| Crystal | Space group | Case | Functional | Remark | Result |
|---|---|---|---|---|---|
| corundum-type Mg$_{4}$Nb$_{2}$O$_{9}$ | - | hole transport | r2SCAN+SOC | - | Seebeck coefficient at 900 K and a carrier concentration of 1e+18 cm⁻³ 840 uV/K; Seebeck coefficient at 900 K and a carrier concentration of 1e+19 cm⁻³ 641 uV/K; Seebeck coefficient at 900 K and a carrier concentration of 1e+20 cm⁻³ 443 uV/K; Seebeck coefficient at 900 K and a carrier concentration of 1e+21 cm⁻³ 244 uV/K |
| sodium silver antimonide (Na$_{2}$AgSb) | Cmcm | conduction electrons | r2SCAN+SOC | The undoped crystal's own electrons and holes change the coefficient by 10 μV/K or more up to 10¹⁸ per cm³ at 900 K, and the second set's often at heavier doping and lower temperature too. Those values hang on the gap, and on giving electrons and holes the same relaxation time. r2SCAN usually makes a gap too narrow. HSE06 gives these bands a gap of 0.99 eV | Seebeck coefficient at 900 K and a carrier concentration of 1e+18 cm⁻³ -477 uV/K; Seebeck coefficient at 900 K and a carrier concentration of 1e+19 cm⁻³ -419 uV/K; Seebeck coefficient at 900 K and a carrier concentration of 1e+20 cm⁻³ -233 uV/K; Seebeck coefficient at 900 K and a carrier concentration of 1e+21 cm⁻³ -88 uV/K |
| barium zinc bismuth oxide (Ba$_{2}$Zn$_{2}$Bi$_{2}$O) | P6$_{3}$/mmc | conduction electrons | r2SCAN+SOC | The undoped crystal's own electrons and holes change the coefficient by 10 μV/K or more up to 10¹⁸ per cm³ at 300 K, up to 10¹⁹ at 600 K and up to 10¹⁹ at 900 K, and the second set's often at heavier doping and lower temperature too. Those values hang on the gap, and on giving electrons and holes the same relaxation time. r2SCAN can close a real gap | Seebeck coefficient at 900 K and a carrier concentration of 1e+18 cm⁻³ -83 uV/K; Seebeck coefficient at 900 K and a carrier concentration of 1e+19 cm⁻³ -144 uV/K; Seebeck coefficient at 900 K and a carrier concentration of 1e+20 cm⁻³ -183 uV/K |
| ZrSe$_{2}$ (zirconium(IV) selenide) | P6$_{3}$mc | hole transport | r2SCAN+SOC | The undoped crystal's own electrons and holes change the coefficient by 10 μV/K or more up to 10¹⁸ per cm³ at 600 K and up to 10¹⁹ at 900 K, and the second set's often at heavier doping and lower temperature too. Those values hang on the gap, and on giving electrons and holes the same relaxation time. r2SCAN usually makes a gap too narrow. HSE06 gives these bands a gap of 0.92 eV | Seebeck coefficient at 900 K and a carrier concentration of 1e+19 cm⁻³ 232 uV/K; Seebeck coefficient at 900 K and a carrier concentration of 1e+20 cm⁻³ 248 uV/K; Seebeck coefficient at 900 K and a carrier concentration of 1e+21 cm⁻³ 89 uV/K |
| MoO$_{2}$F$_{2}$ (molybdenum dioxydifluoride) | Pmc2$_{1}$ | hole transport | r2SCAN+SOC | - | Seebeck coefficient at 900 K and a carrier concentration of 1e+18 cm⁻³ 728 uV/K; Seebeck coefficient at 900 K and a carrier concentration of 1e+19 cm⁻³ 530 uV/K; Seebeck coefficient at 900 K and a carrier concentration of 1e+20 cm⁻³ 331 uV/K; Seebeck coefficient at 900 K and a carrier concentration of 1e+21 cm⁻³ 133 uV/K |
| Ba$_{3}$Sc(CO$_{3}$)F$_{7}$ | Cmcm | conduction electrons | HSE06+SOC | The electrons are so heavy that they may hop rather than move in bands, which the calculation assumes | Seebeck coefficient at 900 K and a carrier concentration of 1e+18 cm⁻³ -809 uV/K; Seebeck coefficient at 900 K and a carrier concentration of 1e+19 cm⁻³ -611 uV/K; Seebeck coefficient at 900 K and a carrier concentration of 1e+20 cm⁻³ -412 uV/K; Seebeck coefficient at 900 K and a carrier concentration of 1e+21 cm⁻³ -211 uV/K |
| Hf$_{3}$N$_{4}$ (trihafnium tetranitride) | C2/m | conduction electrons | r2SCAN+SOC | - | Seebeck coefficient at 900 K and a carrier concentration of 1e+18 cm⁻³ -630 uV/K; Seebeck coefficient at 900 K and a carrier concentration of 1e+19 cm⁻³ -437 uV/K; Seebeck coefficient at 900 K and a carrier concentration of 1e+20 cm⁻³ -242 uV/K; Seebeck coefficient at 900 K and a carrier concentration of 1e+21 cm⁻³ -81 uV/K |
| ordered Hf$_{0.5}$Zr$_{0.5}$O$_{2}$ | I4$_{1}$md | hole transport | r2SCAN+SOC | - | Seebeck coefficient at 900 K and a carrier concentration of 1e+18 cm⁻³ 730 uV/K; Seebeck coefficient at 900 K and a carrier concentration of 1e+19 cm⁻³ 532 uV/K; Seebeck coefficient at 900 K and a carrier concentration of 1e+20 cm⁻³ 336 uV/K; Seebeck coefficient at 900 K and a carrier concentration of 1e+21 cm⁻³ 160 uV/K |
| Sn3S4 | C2/m | holes | r2SCAN+SOC | The undoped crystal's own electrons and holes change the coefficient by 10 μV/K or more up to 10¹⁸ per cm³ at 600 K and up to 10¹⁹ at 900 K, and the second set's often at heavier doping and lower temperature too. Those values, of which some even have their sign reversed, hang on the gap, and on giving electrons and holes the same relaxation time. r2SCAN usually makes a gap too narrow. HSE06 gives these bands a gap of 0.73 eV | Seebeck coefficient at 900 K and a carrier concentration of 1e+18 cm⁻³ -74 uV/K; Seebeck coefficient at 900 K and a carrier concentration of 1e+19 cm⁻³ 280 uV/K; Seebeck coefficient at 900 K and a carrier concentration of 1e+20 cm⁻³ 250 uV/K; Seebeck coefficient at 900 K and a carrier concentration of 1e+21 cm⁻³ 126 uV/K |
| manganese aluminum silicide (MnAlSi) | I4mm | conduction electrons | r2SCAN+SOC | The undoped crystal's own electrons and holes change the coefficient by 10 μV/K or more up to 10¹⁸ per cm³ at 600 K and up to 10¹⁹ at 900 K, and the second set's often at heavier doping and lower temperature too. Those values hang on the gap, and on giving electrons and holes the same relaxation time. HSE06 gives these bands a gap of 2.00 eV | Seebeck coefficient at 900 K and a carrier concentration of 1e+18 cm⁻³ -171 uV/K; Seebeck coefficient at 900 K and a carrier concentration of 1e+19 cm⁻³ -480 uV/K; Seebeck coefficient at 900 K and a carrier concentration of 1e+20 cm⁻³ -434 uV/K; Seebeck coefficient at 900 K and a carrier concentration of 1e+21 cm⁻³ -241 uV/K |
| GaAl7O12 | R-3 | electrons | HSE06+SOC | - | Seebeck coefficient at 900 K and a carrier concentration of 1e+18 cm⁻³ -520 uV/K; Seebeck coefficient at 900 K and a carrier concentration of 1e+19 cm⁻³ -324 uV/K; Seebeck coefficient at 900 K and a carrier concentration of 1e+20 cm⁻³ -145 uV/K |
| Cd(CH$_{4}$N$_{2}$S)$_{2}$(SCN)$_{2}$·2H$_{2}$O | P$\bar{1}$ | hole transport | r2SCAN+SOC | The holes are so heavy that they may hop rather than move in bands, which the calculation assumes | Seebeck coefficient at 900 K and a carrier concentration of 1e+18 cm⁻³ 754 uV/K; Seebeck coefficient at 900 K and a carrier concentration of 1e+19 cm⁻³ 556 uV/K; Seebeck coefficient at 900 K and a carrier concentration of 1e+20 cm⁻³ 357 uV/K; Seebeck coefficient at 900 K and a carrier concentration of 1e+21 cm⁻³ 153 uV/K |
| La$_{3}$Si$_{3}$Cl$_{2}$ | C2/m | conduction electrons | r2SCAN+SOC | The undoped crystal's own electrons and holes change the coefficient by 10 μV/K or more up to 10²¹ per cm³ at 300 K, up to 10²¹ at 600 K and up to 10²¹ at 900 K, and the second set's often at heavier doping and lower temperature too. Those values hang on the overlap, and on giving electrons and holes the same relaxation time. r2SCAN can close a real gap. HSE06 gives these bands no gap | Seebeck coefficient at 900 K and a carrier concentration of 1e+18 cm⁻³ -29 uV/K; Seebeck coefficient at 900 K and a carrier concentration of 1e+19 cm⁻³ -29 uV/K; Seebeck coefficient at 900 K and a carrier concentration of 1e+20 cm⁻³ -29 uV/K; Seebeck coefficient at 900 K and a carrier concentration of 1e+21 cm⁻³ -26 uV/K |
| GeB$_{3}$ | Imma | conduction electrons | HSE06+SOC | - | Seebeck coefficient at 900 K and a carrier concentration of 1e+18 cm⁻³ -660 uV/K; Seebeck coefficient at 900 K and a carrier concentration of 1e+19 cm⁻³ -462 uV/K; Seebeck coefficient at 900 K and a carrier concentration of 1e+20 cm⁻³ -266 uV/K; Seebeck coefficient at 900 K and a carrier concentration of 1e+21 cm⁻³ -83 uV/K |
| NaCdAs | Pnma | holes | r2SCAN+SOC | The undoped crystal's own electrons and holes change the coefficient by 10 μV/K or more up to 10¹⁹ per cm³ at 300 K, up to 10¹⁹ at 600 K and up to 10²⁰ at 900 K, and the second set's often at heavier doping and lower temperature too. Those values, of which some even have their sign reversed, hang on the gap, and on giving electrons and holes the same relaxation time. r2SCAN can close a real gap. HSE06 gives these bands a gap of 0.14 eV | Seebeck coefficient at 900 K and a carrier concentration of 1e+18 cm⁻³ -77 uV/K; Seebeck coefficient at 900 K and a carrier concentration of 1e+20 cm⁻³ 228 uV/K; Seebeck coefficient at 900 K and a carrier concentration of 1e+21 cm⁻³ 116 uV/K |
| orthorhombic CaTiO3 | Pnma | holes | r2SCAN+SOC | - | Seebeck coefficient at 900 K and a carrier concentration of 1e+18 cm⁻³ 911 uV/K; Seebeck coefficient at 900 K and a carrier concentration of 1e+19 cm⁻³ 713 uV/K; Seebeck coefficient at 900 K and a carrier concentration of 1e+20 cm⁻³ 515 uV/K; Seebeck coefficient at 900 K and a carrier concentration of 1e+21 cm⁻³ 318 uV/K |
| InSeS | P21/c | electrons | HSE06+SOC | - | Seebeck coefficient at 900 K and a carrier concentration of 1e+18 cm⁻³ -624 uV/K; Seebeck coefficient at 900 K and a carrier concentration of 1e+19 cm⁻³ -426 uV/K; Seebeck coefficient at 900 K and a carrier concentration of 1e+20 cm⁻³ -234 uV/K; Seebeck coefficient at 900 K and a carrier concentration of 1e+21 cm⁻³ -74 uV/K |
| Sr$_{3}$Ti$_{2}$O$_{5}$F$_{4}$ | I4/mmm | hole transport | HSE06+SOC | - | Seebeck coefficient at 900 K and a carrier concentration of 1e+18 cm⁻³ 710 uV/K; Seebeck coefficient at 900 K and a carrier concentration of 1e+19 cm⁻³ 511 uV/K; Seebeck coefficient at 900 K and a carrier concentration of 1e+20 cm⁻³ 314 uV/K; Seebeck coefficient at 900 K and a carrier concentration of 1e+21 cm⁻³ 124 uV/K |
| lanthanum zirconium fluoride (LaZr$_{2}$F$_{11}$) | Ibam | hole transport | r2SCAN+SOC | The holes are so heavy that they may hop rather than move in bands, which the calculation assumes | Seebeck coefficient at 900 K and a carrier concentration of 1e+18 cm⁻³ 859 uV/K; Seebeck coefficient at 900 K and a carrier concentration of 1e+19 cm⁻³ 661 uV/K; Seebeck coefficient at 900 K and a carrier concentration of 1e+20 cm⁻³ 463 uV/K; Seebeck coefficient at 900 K and a carrier concentration of 1e+21 cm⁻³ 266 uV/K |
| Hf2ZrGeO8 | I-42m | electrons | HSE06+SOC | - | Seebeck coefficient at 900 K and a carrier concentration of 1e+18 cm⁻³ -830 uV/K; Seebeck coefficient at 900 K and a carrier concentration of 1e+19 cm⁻³ -632 uV/K; Seebeck coefficient at 900 K and a carrier concentration of 1e+20 cm⁻³ -434 uV/K; Seebeck coefficient at 900 K and a carrier concentration of 1e+21 cm⁻³ -236 uV/K |
| Na$_{2}$S$_{2}$O$_{7}$ (sodium pyrosulphate) | P$\bar{1}$ | hole transport | r2SCAN+SOC | The holes are so heavy that they may hop rather than move in bands, which the calculation assumes | Seebeck coefficient at 900 K and a carrier concentration of 1e+18 cm⁻³ 808 uV/K; Seebeck coefficient at 900 K and a carrier concentration of 1e+19 cm⁻³ 610 uV/K; Seebeck coefficient at 900 K and a carrier concentration of 1e+20 cm⁻³ 412 uV/K; Seebeck coefficient at 900 K and a carrier concentration of 1e+21 cm⁻³ 212 uV/K |
| SrAl$_{4}$O$_{7}$ (strontium dialuminate) | Pmn2$_{1}$ | hole transport | HSE06+SOC | The holes are so heavy that they may hop rather than move in bands, which the calculation assumes | Seebeck coefficient at 900 K and a carrier concentration of 1e+18 cm⁻³ 843 uV/K; Seebeck coefficient at 900 K and a carrier concentration of 1e+19 cm⁻³ 645 uV/K; Seebeck coefficient at 900 K and a carrier concentration of 1e+20 cm⁻³ 446 uV/K; Seebeck coefficient at 900 K and a carrier concentration of 1e+21 cm⁻³ 250 uV/K |
| AgCuS (copper silver sulfide) | Cmcm | conduction electrons | HSE06+SOC | - | Seebeck coefficient at 900 K and a carrier concentration of 1e+18 cm⁻³ -656 uV/K; Seebeck coefficient at 900 K and a carrier concentration of 1e+19 cm⁻³ -481 uV/K; Seebeck coefficient at 900 K and a carrier concentration of 1e+20 cm⁻³ -293 uV/K; Seebeck coefficient at 900 K and a carrier concentration of 1e+21 cm⁻³ -124 uV/K |
| calcium molybdenum nitride (CaMoN$_{3}$) | C2/m | conduction electrons | r2SCAN+SOC | The undoped crystal's own electrons and holes change the coefficient by 10 μV/K or more up to 10¹⁹ per cm³ at 900 K, and the second set's often at heavier doping and lower temperature too. Those values hang on the gap, and on giving electrons and holes the same relaxation time. r2SCAN usually makes a gap too narrow. HSE06 gives these bands a gap of 1.73 eV | Seebeck coefficient at 900 K and a carrier concentration of 1e+18 cm⁻³ -154 uV/K; Seebeck coefficient at 900 K and a carrier concentration of 1e+19 cm⁻³ -594 uV/K; Seebeck coefficient at 900 K and a carrier concentration of 1e+20 cm⁻³ -438 uV/K; Seebeck coefficient at 900 K and a carrier concentration of 1e+21 cm⁻³ -239 uV/K |
| CaH$_{4}$P$_{2}$O$_{8}$ (monobasic calcium phosphate) | P$\bar{1}$ | hole transport | HSE06+SOC | The holes are so heavy that they may hop rather than move in bands, which the calculation assumes | Seebeck coefficient at 900 K and a carrier concentration of 1e+18 cm⁻³ 845 uV/K; Seebeck coefficient at 900 K and a carrier concentration of 1e+19 cm⁻³ 647 uV/K; Seebeck coefficient at 900 K and a carrier concentration of 1e+20 cm⁻³ 449 uV/K; Seebeck coefficient at 900 K and a carrier concentration of 1e+21 cm⁻³ 250 uV/K |
| CoAsS (cobalt arsenide sulfide) | P2$_{1}$3 | conduction electrons | r2SCAN+SOC | The undoped crystal's own electrons and holes change the coefficient by 10 μV/K or more up to 10¹⁹ per cm³ at 900 K, and the second set's often at heavier doping and lower temperature too. Those values hang on the gap, and on giving electrons and holes the same relaxation time. r2SCAN usually makes a gap too narrow. HSE06 gives these bands a gap of 1.72 eV | Seebeck coefficient at 900 K and a carrier concentration of 1e+18 cm⁻³ -79 uV/K; Seebeck coefficient at 900 K and a carrier concentration of 1e+19 cm⁻³ -621 uV/K; Seebeck coefficient at 900 K and a carrier concentration of 1e+20 cm⁻³ -455 uV/K; Seebeck coefficient at 900 K and a carrier concentration of 1e+21 cm⁻³ -258 uV/K |
| titanium tin oxide (Ti$_{3}$Sn$_{7}$O$_{20}$) | Cmmm | conduction electrons | HSE06+SOC | - | Seebeck coefficient at 900 K and a carrier concentration of 1e+18 cm⁻³ -713 uV/K; Seebeck coefficient at 900 K and a carrier concentration of 1e+19 cm⁻³ -515 uV/K; Seebeck coefficient at 900 K and a carrier concentration of 1e+20 cm⁻³ -318 uV/K; Seebeck coefficient at 900 K and a carrier concentration of 1e+21 cm⁻³ -133 uV/K |
| barium magnesium hafnium oxide (BaMg$_{2}$Hf$_{2}$O$_{7}$) | I4/mmm | conduction electrons | HSE06+SOC | - | Seebeck coefficient at 900 K and a carrier concentration of 1e+18 cm⁻³ -667 uV/K; Seebeck coefficient at 900 K and a carrier concentration of 1e+19 cm⁻³ -469 uV/K; Seebeck coefficient at 900 K and a carrier concentration of 1e+20 cm⁻³ -276 uV/K; Seebeck coefficient at 900 K and a carrier concentration of 1e+21 cm⁻³ -122 uV/K |
| Zn5TeSe4 | I-4m2 | holes | HSE06+SOC | - | Seebeck coefficient at 900 K and a carrier concentration of 1e+18 cm⁻³ 666 uV/K; Seebeck coefficient at 900 K and a carrier concentration of 1e+19 cm⁻³ 469 uV/K; Seebeck coefficient at 900 K and a carrier concentration of 1e+20 cm⁻³ 285 uV/K; Seebeck coefficient at 900 K and a carrier concentration of 1e+21 cm⁻³ 125 uV/K |
| barium zirconium nitride (BaZrN$_{2}$) | P4/nmm | hole transport | HSE06+SOC | - | Seebeck coefficient at 900 K and a carrier concentration of 1e+18 cm⁻³ 741 uV/K; Seebeck coefficient at 900 K and a carrier concentration of 1e+19 cm⁻³ 544 uV/K; Seebeck coefficient at 900 K and a carrier concentration of 1e+20 cm⁻³ 352 uV/K; Seebeck coefficient at 900 K and a carrier concentration of 1e+21 cm⁻³ 183 uV/K |
| Lu3BC3 | Cmcm | electrons | HSE06+SOC | - | Seebeck coefficient at 900 K and a carrier concentration of 1e+18 cm⁻³ 2 uV/K; Seebeck coefficient at 900 K and a carrier concentration of 1e+19 cm⁻³ 2 uV/K; Seebeck coefficient at 900 K and a carrier concentration of 1e+20 cm⁻³ -1 uV/K; Seebeck coefficient at 900 K and a carrier concentration of 1e+21 cm⁻³ -30 uV/K |
| beta-zinc tetraborate | - | conduction electrons | r2SCAN+SOC | - | Seebeck coefficient at 900 K and a carrier concentration of 1e+18 cm⁻³ -596 uV/K; Seebeck coefficient at 900 K and a carrier concentration of 1e+19 cm⁻³ -398 uV/K; Seebeck coefficient at 900 K and a carrier concentration of 1e+20 cm⁻³ -211 uV/K; Seebeck coefficient at 900 K and a carrier concentration of 1e+21 cm⁻³ -88 uV/K |